First-principles data

crystal	symmetry	method	result
Na4BaSb2	R-3m	B3PW91	cell volume V (hexagonal axes) 671.9 Å³; number of formula units Z 3
CaCd2MnTe4	Pmn2_1	r2SCAN+rVV10	cell volume V (16 atoms) 573.3 Å³